vacancy-ordered double perovskite cesium zirconium bromide was studied in rev-vdW-DF2, where its lowest optical phonon frequency at Γ (imaginary shown as negative) equals 39.79 cm⁻¹.

Cd₂AgZn in Pm, No. 6 was studied in DFT-PBEsol, where its lowest optical phonon frequency at Γ (imaginary shown as negative) equals 48.32 cm⁻¹.

ScSb₂O₄Cl in P4/mmm, No. 123 was studied in PET-OMat-S+D3(BJ) (machine-learned potential), where its lowest optical phonon frequency at Γ (imaginary shown as negative) equals 72.03 cm⁻¹, its average κ_L at 300 K equals 4.805 W/m·K, its lattice thermal conductivity perpendicular to the c axis at 300 K equals 6.309 W/m·K, its lattice contribution to the c-axis thermal conductivity at 300 K equals 1.796 W/m·K and its κ_l,avg (300 K, no isotope scattering) equals 4.832 W/m·K.

CdZn₃Se₂Te₂ in R3m, No. 160 (+2.25% uniaxial strain along [11-20], other dimensions held) was studied in DFT-r2SCAN, where its lowest optical phonon frequency at Γ (imaginary shown as negative) equals 29.36 cm⁻¹.

Within MEAM (force field), CsCl-type NiMn (+1.5% uniaxial strain along [111]) is found to have a lowest optical phonon frequency at Γ (imaginary shown as negative) of 295.9 cm⁻¹.

RbNaMgO2 in C2/c (at 5 GPa) was studied in DFT-PBEsol, where its lowest optical phonon frequency at Γ (imaginary shown as negative) equals 66.12 cm⁻¹, its mean clamped-ion dielectric constant equals 3.102 and its n_avg (long-wavelength limit, mean over directions) equals 1.761.

Within DFT-r2SCAN, Na2AgNbO4 in I-42m is found to have a lowest optical phonon frequency at Γ (imaginary shown as negative) of 47.79 cm⁻¹, a mean clamped-ion dielectric constant of 3.164, a n_avg (long-wavelength limit, mean over directions) of 1.779 and an optical birefringence (extraordinary minus ordinary) of -0.191.

Within DFT-HSE06, Ba₂Sc₂O₅ in P4/mmm, No. 123 (at 6 GPa) is found to have a lowest optical phonon frequency at Γ (imaginary shown as negative) of 91.72 cm⁻¹.

Within DFT-PBEsol, SrMg4Sc in F-43m (+2.4% uniaxial strain along [110]) is found to have a lowest optical phonon frequency at Γ (imaginary shown as negative) of 102.1 cm⁻¹.

Within rVV10, ZrSnS₂Te₂ in P3m1, No. 156 (+1.5% uniaxial strain along [11-20], other dimensions held) is found to have a lowest optical phonon frequency at Γ (imaginary shown as negative) of 20.17 cm⁻¹.

ScTaTi₂P₂ in I4mm, No. 107 was studied in DFT-PBEsol, where its lowest optical phonon frequency at Γ (imaginary shown as negative) equals 134.2 cm⁻¹, its ab-plane electron-phonon resistivity at 300 K equals 21.23 uOhm cm, its c-axis resistivity due to electron-phonon scattering at 300 K equals 287.4 uOhm cm, its λ equals 0.276 and its electron mean free path at 300 K equals 6.863 nm.

In₂CO in R3̄m, No. 166 was studied in DFT-r2SCAN, where its lowest optical phonon frequency at Γ (imaginary shown as negative) equals 49.64 cm⁻¹.